Simulation summary

We ran DFT (r2SCAN) on FeCo9Pd2 in P3m1 and found that its unit-cell volume is 139.8 Å³ and its number of atoms in the cell is 12. We ran r2SCAN+rVV10 on PtAlSi in F-43m, no. 216 and found that its unit-cell volume (12 atoms) is 193.8 Å³. When NaBaLaCl6 in P3 is calculated with DFT-PBEsol, the unit-cell volume (Z = 1) is 227.0 Å³ and the volume per atom is 25.22 Å³. When In4BiSb3S4 in P1, no. 1 is calculated with rVV10, the unit-cell volume (Z = 1) is 364.5 Å³. When ScZr3In3 in P63/m is calculated with r2SCAN+rVV10, the unit-cell volume is 314.6 Å³ and the number of formula units Z is 2. We ran rev-vdW-DF2 on NbMoSn2S5Se3 in Cm, no. 8 and found that its unit-cell volume is 552.5 Å³ and its number of formula units Z is 2. When Hf3NiN in Cmcm, no. 63 is calculated with hybrid DFT (HSE06), the unit-cell volume (Z = 4) is 311.2 Å³. We ran DFT (r2SCAN) on GdAg24AlRh6F48 in P1, no. 1 and found that its unit-cell volume (Z = 1) is 1112 Å³. When Hf2AlN in R-3m, no. 166 is calculated with DFT (r2SCAN), the unit-cell volume (hexagonal axes) is 188.3 Å³ and the number of formula units Z is 3. We ran DFT (r2SCAN) on BaNi3Si2 in P63/mmc and found that its unit-cell volume (Z = 2) is 201.6 Å³. When LiIrF4 in P21/c is calculated with r2SCAN+rVV10, the unit-cell volume is 131.2 Å³ and the number of formula units Z is 2. When Ga3InSb4 in R3m, no. 160 is calculated with DFT-PBEsol, the unit-cell volume (hexagonal axes) is 721.9 Å³ and the number of formula units Z is 3.